RbLiO [Pnma]; rev-vdW-DF2 (remark: with a line 67% as strong at 313 cm⁻¹); frequency ω of the phonon with the highest Raman intensity 510.5 cm⁻¹